Calculated properties

CdAg2SiTeSe3 in Cm, #8
functional: r2SCAN+rVV10
mean vibrational wavenumber of the Ag sublattice: 75 cm-1
mean vibrational wavenumber of the Cd sublattice: 90 cm-1
mean vibrational wavenumber of the Si sublattice: 341 cm-1
mean vibrational wavenumber of the Te sublattice: 111 cm-1
mean vibrational wavenumber of the Se sublattice: 149 cm-1

SnBa2CsS4Cl in I4/mcm, #140
functional: r2SCAN+rVV10
mean vibrational wavenumber of the Cs sublattice: 62 cm-1
mean vibrational wavenumber of the Ba sublattice: 85 cm-1
mean vibrational wavenumber of the Sn sublattice: 154 cm-1
mean vibrational wavenumber of the S sublattice: 202 cm-1
mean vibrational wavenumber of the Cl sublattice: 130 cm-1

Na3Li3Fe2F12 in Ia-3d
functional: r2SCAN+U
mean vibrational wavenumber of the Na sublattice: 169 cm-1
mean vibrational wavenumber of the Li sublattice: 457 cm-1
mean vibrational wavenumber of the Fe sublattice: 282 cm-1
mean vibrational wavenumber of the F sublattice: 280 cm-1

HgMg3O4 in Cmmm, #65
functional: r2SCAN meta-GGA
mean vibrational wavenumber of the Mg sublattice: 292 cm-1
mean vibrational wavenumber of the Hg sublattice: 101 cm-1
mean vibrational wavenumber of the O sublattice: 370 cm-1

AuAgF4 in I4/mcm, #140
functional: r2SCAN meta-GGA
mean vibrational wavenumber of the Ag sublattice: 88 cm-1
mean vibrational wavenumber of the Au sublattice: 142 cm-1
mean vibrational wavenumber of the F sublattice: 288 cm-1

CrAl2S4 in P-1, #2
functional: r2SCAN meta-GGA
mean vibrational wavenumber of the Al sublattice: 280 cm-1
mean vibrational wavenumber of the Cr sublattice: 157 cm-1
mean vibrational wavenumber of the S sublattice: 263 cm-1

In5AgTe8 in P-42m, #111
functional: r2SCAN+rVV10
mean vibrational wavenumber of the Ag sublattice: 78 cm-1
mean vibrational wavenumber of the In sublattice: 114 cm-1
mean vibrational wavenumber of the Te sublattice: 101 cm-1

Rb2PtI6O18 in R-3, #148
functional: r2SCAN meta-GGA
mean vibrational wavenumber of the Rb sublattice: 85 cm-1
mean vibrational wavenumber of the Pt sublattice: 194 cm-1
mean vibrational wavenumber of the I sublattice: 189 cm-1
mean vibrational wavenumber of the O sublattice: 413 cm-1

KCuZrF7 in Cmcm
functional: r2SCAN meta-GGA
mean vibrational wavenumber of the K sublattice: 108 cm-1
mean vibrational wavenumber of the Cu sublattice: 209 cm-1
mean vibrational wavenumber of the Zr sublattice: 247 cm-1
mean vibrational wavenumber of the F sublattice: 297 cm-1

Sr2Cu3O4Cl2 in I4/mmm
functional: r2SCAN meta-GGA
mean vibrational wavenumber of the Sr sublattice: 124 cm-1
mean vibrational wavenumber of the Cu sublattice: 219 cm-1
mean vibrational wavenumber of the O sublattice: 391 cm-1
mean vibrational wavenumber of the Cl sublattice: 135 cm-1

RhLuO3 in Pnma, #62
functional: r2SCAN meta-GGA
mean vibrational wavenumber of the Lu sublattice: 125 cm-1
mean vibrational wavenumber of the Rh sublattice: 249 cm-1
mean vibrational wavenumber of the O sublattice: 454 cm-1

CoLaGe2 in Cmcm, #63
functional: r2SCAN meta-GGA
mean vibrational wavenumber of the La sublattice: 111 cm-1
mean vibrational wavenumber of the Co sublattice: 178 cm-1
mean vibrational wavenumber of the Ge sublattice: 153 cm-1

Ga2Sr3As4 in C2/c, #15
functional: r2SCAN+rVV10
mean vibrational wavenumber of the Sr sublattice: 107 cm-1
mean vibrational wavenumber of the Ga sublattice: 159 cm-1
mean vibrational wavenumber of the As sublattice: 149 cm-1

MgSiB2O6 in R-3, #148
functional: r2SCAN meta-GGA
mean vibrational wavenumber of the Mg sublattice: 299 cm-1
mean vibrational wavenumber of the Si sublattice: 501 cm-1
mean vibrational wavenumber of the B sublattice: 921 cm-1
mean vibrational wavenumber of the O sublattice: 586 cm-1

CsFe3Se2O6F6 in P-3m1, #164
functional: r2SCAN+U
mean vibrational wavenumber of the Cs sublattice: 55 cm-1
mean vibrational wavenumber of the Fe sublattice: 270 cm-1
mean vibrational wavenumber of the Se sublattice: 252 cm-1
mean vibrational wavenumber of the O sublattice: 443 cm-1
mean vibrational wavenumber of the F sublattice: 272 cm-1

Ba4Se3S in R-3m, #166
functional: r2SCAN+rVV10
mean vibrational wavenumber of the Ba sublattice: 88 cm-1
mean vibrational wavenumber of the Se sublattice: 111 cm-1
mean vibrational wavenumber of the S sublattice: 170 cm-1

TiOF2 in C2221
functional: r2SCAN+rVV10
mean vibrational wavenumber of the Ti sublattice: 346 cm-1
mean vibrational wavenumber of the O sublattice: 431 cm-1
mean vibrational wavenumber of the F sublattice: 315 cm-1

TaRhSr4O8 in Cmmm, #65
functional: r2SCAN meta-GGA
mean vibrational wavenumber of the Sr sublattice: 133 cm-1
mean vibrational wavenumber of the Rh sublattice: 268 cm-1
mean vibrational wavenumber of the Ta sublattice: 192 cm-1
mean vibrational wavenumber of the O sublattice: 400 cm-1

NiAsO4 in I4_1md, #109
functional: r2SCAN+U
mean vibrational wavenumber of the Ni sublattice: 312 cm-1
mean vibrational wavenumber of the As sublattice: 277 cm-1
mean vibrational wavenumber of the O sublattice: 492 cm-1

Bi2DyO4I in P4/mmm, #123
functional: r2SCAN meta-GGA
mean vibrational wavenumber of the Dy sublattice: 125 cm-1
mean vibrational wavenumber of the Bi sublattice: 112 cm-1
mean vibrational wavenumber of the O sublattice: 384 cm-1
mean vibrational wavenumber of the I sublattice: 73 cm-1

TiRb2O3 in Cmce, #64
functional: r2SCAN meta-GGA
mean vibrational wavenumber of the Rb sublattice: 82 cm-1
mean vibrational wavenumber of the Ti sublattice: 379 cm-1
mean vibrational wavenumber of the O sublattice: 367 cm-1

Bi2TmO4Cl in P4/mmm, #123
functional: r2SCAN meta-GGA
mean vibrational wavenumber of the Tm sublattice: 125 cm-1
mean vibrational wavenumber of the Bi sublattice: 118 cm-1
mean vibrational wavenumber of the O sublattice: 404 cm-1
mean vibrational wavenumber of the Cl sublattice: 120 cm-1

MoMgSr2O6 in P2_1/c, #14
functional: r2SCAN meta-GGA
mean vibrational wavenumber of the Sr sublattice: 124 cm-1
mean vibrational wavenumber of the Mg sublattice: 345 cm-1
mean vibrational wavenumber of the Mo sublattice: 274 cm-1
mean vibrational wavenumber of the O sublattice: 412 cm-1

Ti3PbO7 in P2_1/m, #11
functional: r2SCAN meta-GGA
mean vibrational wavenumber of the Pb sublattice: 75 cm-1
mean vibrational wavenumber of the Ti sublattice: 306 cm-1
mean vibrational wavenumber of the O sublattice: 416 cm-1

ZnSbF7 in Imma
functional: r2SCAN meta-GGA
mean vibrational wavenumber of the Zn sublattice: 183 cm-1
mean vibrational wavenumber of the Sb sublattice: 243 cm-1
mean vibrational wavenumber of the F sublattice: 312 cm-1

AgRuTeO6 in P-31c
functional: r2SCAN meta-GGA
arithmetic mean of the phonon frequencies: 360 cm-1
Θ_D from the first moment of the phonon DOS: 690 K
max. phononic bandgap width: 85 cm-1
zero-point vibrational energy: 66.9 meV/atom
mass-specific isochoric heat capacity at 298 K: 0.392 J/g·K

In5CuSe8 in P-42m, #111
functional: r2SCAN+rVV10
mean vibrational wavenumber of the Cu sublattice: 111 cm-1
mean vibrational wavenumber of the In sublattice: 123 cm-1
mean vibrational wavenumber of the Se sublattice: 144 cm-1

BaK4Si3O9 in Ama2, #40
functional: r2SCAN meta-GGA
mean vibrational wavenumber of the K sublattice: 129 cm-1
mean vibrational wavenumber of the Ba sublattice: 102 cm-1
mean vibrational wavenumber of the Si sublattice: 584 cm-1
mean vibrational wavenumber of the O sublattice: 446 cm-1

Sc3AuO6 in P-1, #2
functional: r2SCAN meta-GGA
mean vibrational wavenumber of the Au sublattice: 163 cm-1
mean vibrational wavenumber of the Sc sublattice: 267 cm-1
mean vibrational wavenumber of the O sublattice: 444 cm-1

Ru2Sb3P in Pm, #6
functional: r2SCAN meta-GGA
arithmetic mean of the phonon frequencies: 189 cm-1
Θ_D from the first moment of the phonon DOS: 363 K
max. phononic bandgap width: 17 cm-1
zero-point vibrational energy: 35.1 meV/atom
mass-specific isochoric heat capacity at 298 K: 0.231 J/g·K

SnCsF3 in Pnma, #62
functional: r2SCAN meta-GGA
mean vibrational wavenumber of the Cs sublattice: 60 cm-1
mean vibrational wavenumber of the Sn sublattice: 124 cm-1
mean vibrational wavenumber of the F sublattice: 219 cm-1

Ba2BiF8 in Imm2
functional: r2SCAN meta-GGA
mean vibrational wavenumber of the Ba sublattice: 99 cm-1
mean vibrational wavenumber of the Bi sublattice: 122 cm-1
mean vibrational wavenumber of the F sublattice: 238 cm-1